Calculated properties

* rock-salt lead selenide, +1.5% biaxial strain in the (001) plane: GGA-PBEsol (remark: without LO-TO splitting) highest-frequency Γ mode without LO–TO splitting 54 cm-1 [measured: unstrained PbSe (Fm-3m): zone-centre TO phonon 44 cm⁻¹ (300 K)]
* Cs$_2$LiInCl$_4$ (P4mm, #99), selenium on the chlorine site (next to 1 Li), 1 in 16: GGA-PBEsol total magnetic moment per cell 1 μ_B, max. atomic spin moment m$_s$ 0.341 μ_B
* K$_2$CoH$_5$ (Fmm2, #42): r²SCAN cell volume per atom 16.3 A^3/atom
* Na$_5$Al$_3$Cr$_2$O$_{10}$ (C2/m, #12): r2SCAN+U density 3.93 g/cm3, signed distance to the hull of all other phases (positive above) 19 meV per atom
* Au (Fm-3m): GGA-PBE C44 26.20 GPa, VRH Poisson's ratio 0.437, polycrystalline longitudinal sound velocity 3.005 km/s, transverse wave speed c$_T$ in a polycrystalline solid 1.003 km/s, Debye temperature derived from elastic moduli 129.7 K [measured: C44 42.4 GPa (fcc, single crystal, 300 K), Poisson's ratio 0.42 (hard drawn), longitudinal speed of sound 3.316 km/s, transverse speed of sound 1200 m/s (293 K, hard drawn), Debye temperature 164 K (calorimetric, from T-cubed law below 20 K)]
* (001)-oriented OsSbS surface (P2$_1$/c, #14), 5.8 Å film: PET-OMAD-S (machine-learned potential) γ$_{surf}$ 1.20 J m-2
* BeHgS$_2$ (P-4m2, #115): LDA reciprocal of the direction-averaged inverse hole effective mass 0.300 m_e, G$_H$ 32.15 GPa, modulus of elasticity (Hill average) 85.30 GPa, C11 124.7 GPa, C12 42.86 GPa
* Cs$_4$Ni$_2$Co$_2$O$_9$ (P-3m1, #164): r²SCAN maximum local magnetic moment 2.68 μ_B, magnetization 0.00 T
* RuSi$_2$BP$_5$ (P1, #1): GGA-PBE density 3.86 g/cm3, signed distance to the hull of all other phases (positive above) 26 meV per atom, cohesive energy per atom 4.78 eV atom⁻¹
* tantalum arsenide (TaAs) (I4$_1$md, #109): GGA-PBEsol C44 95.84 GPa, VRH Poisson's ratio 0.278, polycrystalline longitudinal sound velocity 5.108 km/s, transverse wave speed c$_T$ in a polycrystalline solid 2.833 km/s, Debye temperature derived from elastic moduli 364.8 K
* Rb$_3$CuC$_4$ (I-4m2, #119): DD-r2SCANH with spin-orbit coupling theoretical VBM–CBM gap 5.08 eV
* Ge$_7$SiAs$_8$Se$_8$ (C2/c, #15): r2SCAN+rVV10 density 4.78 g/cm3, signed distance to the hull of all other phases (positive above) 6 meV per atom, cohesive energy per atom 3.52 eV atom⁻¹